Formula  Symmetry  Case  Method  Remark  Result  lab value
BaCaCoN2  C2/m  (100) surface  r²SCAN  -  surface energy 0.6 J m-2  -
P$_{2}$SrZn  Pnma  -  r²SCAN  -  Zn 3d PDOS per atom integrated over occupied states 10; centre of gravity of the occupied Zn 3d states with respect to the Fermi energy -7.98 eV; P 3p PDOS per atom integrated over occupied states 4.3; centre of gravity of the occupied P 3p states with respect to the Fermi energy -3.06 eV  -
Ce$_{2}$La$_{3}$P$_{6}$Th  C2/m  -  r²SCAN+rVV10  -  calculated electronic band gap E$_{g}$ with SOC included 0.00 eV  -
MgCd3HgTe5  Cm  -  GGA-PBEsol  without LO-TO splitting  highest Γ-point phonon frequency 250 1/cm  -
BCaNPd  P4/nmm  (100) face, BCaNPd termination above BCaNPd  r²SCAN  -  surface energy 1.3 J m-2  -
Au$_{2}$LaP$_{2}$Sr  P$\bar{3}$m1  constrained to the SrLaPt$_{2}$P$_{2}$ lattice  GGA-PBEsol  -  lowest optical-branch frequency at the BZ center (negative for an imaginary mode) 51.60 1/cm  -
Al$_{3}$As$_{7}$Ga$_{3}$In  R3m  (0001) plane strained biaxially by -2.25%  r²SCAN+D4  -  electron effective mass m* 0.09 m0  -
K12Ga5Ge7H41  Pm  -  r²SCAN  -  atomic volume 16 A^3/atom  -
BrCa$_{2}$NbO$_{4}$  Pbcm  -  DD-r²SCANH with spin-orbit coupling  -  calculated band gap 6.0 eV  -
B$_{2}$Ba$_{2}$O$_{6}$Sr  R$\bar{3}$m  -  r²SCAN  -  shear modulus (VRH average) 32.10 GPa; Young's modulus (Voigt–Reuss–Hill average) 85.29 GPa; elastic constant C$_{11}$ 169.3 GPa; elastic constant C$_{12}$ 87.76 GPa; elastic constant C$_{13}$ 52.64 GPa  -
AtOTl$_{3}$  P6$_{3}$/mmc  -  r²SCAN+rVV10  -  E$_{form}$ -0.7 eV per atom  -
spinel CrFeO$_{4}$Zn  Imma  absolute temperature 300 K  r²SCAN+U  -  cubic-to-harmonic force ratio in percent at classical thermal displacements 16; percent 4-phonon contribution to τ⁻¹ of heat-carrying phonons 4; Wigner coherence term as a percentage of total κ$_{L}$ 1  -
La4AsNSe2  P2/m  -  r²SCAN+rVV10  -  C$_{abs}$/V of a small sphere in water (400–700 nm) 8.0 μm²/μm³; C$_{abs}$/V of a small sphere in water (700–1350 nm) 19 μm²/μm³  -
Chevrel-phase Mo$_{3}$S$_{4}$  -  -  HSE  -  calculated maximum gap around the Fermi energy 0.596 eV; calculated HOMO-LUMO energy gap ΔE$_{HL}$ 0.030 eV  band gap = 0 eV (Mo6PbS8 type, a metal, no gap)
AsCdNi$_{2}$O$_{6}$  P1  -  r²SCAN+U  -  splitting between the top valence band and the next same-spin band 0.36 eV  -
Se$_{5}$Tl$_{2}$  I4/m  -  GGA-PBEsol  -  atomic volume 28 A^3/atom  -
C$_{2}$H$_{6}$N$_{6}$O$_{2}$  Cc  -  r²SCAN+rVV10  -  N 2p PDOS per atom integrated over occupied states 3.3; occupied N 2p band center relative to the valence band maximum -5.28 eV  -
Ba$_{2}$H$_{3}$I  P$\bar{3}$m1  (11$\bar{2}$0) face, 11.1 Å thick  HLE16  -  surface ionization potential (IP) 4.7 eV  -
NaLi2AcP2  P-3m1  +1.6% uniaxial strain along [0001]  PET-OMat-S (machine-learned potential)  -  strain-induced change in total energy 1.192 meV atom⁻¹; applied uniaxial stress (σ > 0 for tension) 1.155 GPa  -
orthorhombic BTO  -  -  B3LYP  -  calculated band gap 3.9 eV  BaTiO3 (perovskite, P4mm): band gap = 3.3 eV (approximate)
GePt$_{2}$SiTi$_{2}$  R3m  -  SevenNet-0 (machine-learned potential)  -  lowest optical-branch frequency at the BZ center (negative for an imaginary mode) 42.95 1/cm  -
Heusler Co$_{2}$GaHf  -  neutral Hf vacancy, 32-atom simulation cell  r²SCAN  -  average outward displacement of the defect's nearest neighbors -0.098 Å; largest displacement magnitude among host-lattice atoms 0.098 Å  -
I4/mmm Gd2BiO2(001) on Pbam Bi2Al4O9(001)  -  -  r²SCAN+rVV10  -  closest atomic contact across the interface 2.26 Å; interfacial dipole 1.08 eV  -
GaO$_{4}$Pt  I4$_{1}$md  -  r²SCAN, with independent particles  -  imaginary part of the film's refractive index at 365 nm 0.56; n (film, λ = 365 nm) 2.74  -
NiMo(BO3)2  R-3  temperature: 300  r²SCAN+U  without scattering by spins  maximum directional κ$_{L}$ at 300 K from the r2SCAN+U phonon Boltzmann transport equation 18.98 W/m·K; average lattice thermal conductivity of the isotopically pure crystal at 300 K (BTE, r2SCAN+U) 18.44 W/m·K; a-axis lattice thermal conductivity κ$_{lat}$ at 300 K (r2SCAN+U, phonon BTE) 18.98 W/m·K; lattice thermal conductivity along the b axis at 300 K (BTE, r2SCAN+U) 18.98 W/m·K; lattice thermal conductivity along the c axis at 300 K (BTE, r2SCAN+U) 15.18 W/m·K  -
Y2H2S  P-3m1  -  r²SCAN  -  reflectance at 450 nm 42 %; reflectance at 550 nm 39 %; reflectance at 633 nm 41 %; reflectance at 650 nm 42 %  -
MgI$_{2}$(0001)/rhombohedral MoS$_{2}$(0001) interface  -  -  r²SCAN+rVV10  -  work of separation per unit area 0.226 J m-2; closest atomic contact across the interface 3.71 Å; interfacial dipole -0.135 eV  -
Hg$_{4}$SSe$_{2}$Te  I$\bar{4}$2m  Se 3d core level, reference: 2H-NbSe2, in space group 194  r²SCAN  -  binding energy E$_{B}$ (E$_{F}$ = 0) 53.37 eV; XPS binding energy shift 0.27 eV; initial-state CLS 0.31 eV; final-state contribution to the core-level shift -0.04 eV  -
LaLuP$_{2}$  P4/mmm  -  GGA-PBEsol  without LO-TO splitting  highest Γ-point phonon frequency 299 1/cm  -
Cs$_{2}$F$_{5}$MoO  I4mm  -  LDA  -  magnetic moment per atom 0.1 μ_B/atom  -
Cl$_{6}$FeGeNa$_{2}$  P1  -  HSE  -  max abs(m) in Fe atomic spheres 3.60 μ_B  -
CuMgNiZn  F$\bar{4}$3m  at 2.5 GPa  r²SCAN  -  lowest optical-branch frequency at the BZ center (negative for an imaginary mode) 147.6 1/cm  -